Computed values

compound & symmetry & method & remark & total magnetic moment per formula unit [μB] \\
\hline
LiCaRhH$_{6}$ & F-43m & DFT (r2SCAN) & - & 0.00 \\
Co$_{2}$IrAl$_{3}$ & P4/mmm & hybrid DFT (HSE06) & other calculations of this phase find no net moment & 1.04 \\
Sc$_{2}$RuFeO$_{6}$ & Pmm2 & DFT-PBE & doubtful; another spin order may be lower & 3.31 \\
orthorhombic LaFeO3 & Pnma & LAK & in its own antiferromagnetic order & 0.00 \\
LiCuBeSnS$_{4}$ & I-4 & DFT (r2SCAN) & - & 0.00 \\
URuGa$_{5}$ & P4/mmm & DFT (LDA) & not the ground state & 1.22 \\
Sr$_{2}$NiPdB$_{2}$N$_{2}$ & Pccm & DFT (r2SCAN) & - & 0.00 \\
Eu$_{3}$PBi & P-6m2 & DFT (r2SCAN) & another spin order may be lower & 20.99 \\
RuCo$_{3}$GeSi$_{3}$ & R3 & DFT-PBEsol & another spin order may be lower & 0.88 \\
KNaS & Pnma & DFT (r2SCAN) & - & 0.00 \\
MoRuIrO$_{6}$ & P3m1 & r2SCAN+SOC & another spin order may be lower & 1.91 \\
MgZr(CN$_{2}$)$_{3}$ & P6$_{3}$22 & DFT (r2SCAN) & - & 0.00 \\
NaGdGa$_{6}$ & P4/mmm & DFT-PBE & another spin order may be lower & 7.07 \\
CoCuAs & P4/nmm & hybrid DFT (HSE06) & - & 1.59 \\
LaMgSnI & P-3m1 & DFT-PBE & - & 0.00 \\
Mn$_{2}$Au$_{6}$In & C2/m & DFT (r2SCAN) & - & 8.60 \\
Ag$_{4}$Ni$_{3}$Sb$_{2}$O$_{10}$ & C2/m & r2SCAN+U & - & 0.00 \\
TmPtGa & P-62m & DFT-PBE & 4f moments left out & 0.00 \\
NaRuCl$_{5}$ & C2/c & r2SCAN+rVV10 & - & 0.00 \\
Si2Te & Cmcm & vdW-DF-cx & - & 0.00 \\
CoAg$_{3}$Cu$_{2}$ & P3m1 & DFT-PBEsol & another spin order may be lower & 1.59 \\
BaGa2GeS6 & P1 & HSE06+D3 & - & 0.00 \\
alpha-Gd$_{2}$Mo$_{3}$O$_{12}$ & - & r2SCAN+U+rVV10 & the magnetic order is undecided & 14.00 \\
Os$_{2}$AsP$_{3}$ & Pm & r2SCAN+rVV10 & - & 0.00 \\
CaAl$_{2}$O(BO$_{3}$)$_{2}$ & R-3c & DFT (r2SCAN) & - & 0.00 \\
ThCu$_{2}$Ge$_{2}$ & I4/mmm & DFT (r2SCAN) & - & 0.00 \\
EuGaSn & P6$_{3}$/mmc & DFT (r2SCAN) & the magnetic order is undecided & 0.00 \\
Co$_{3}$Fe(PO$_{4}$)$_{4}$ & Pm & r2SCAN+U & - & 1.00 \\
CrNbCN & R3m & vdW-DF & another spin order may be lower & 1.96 \\
NaLiCo$_{2}$O$_{3}$ & P2$_{1}$2$_{1}$2$_{1}$ & DFT (r2SCAN) & - & 0.00 \\
Ho$_{4}$CdS$_{7}$ & Cm & DFT (r2SCAN) & 4f moments left out & 0.00 \\
CaPbTe$_{2}$ & I4$_{1}$/amd & r2SCAN+rVV10 & - & 0.00 \\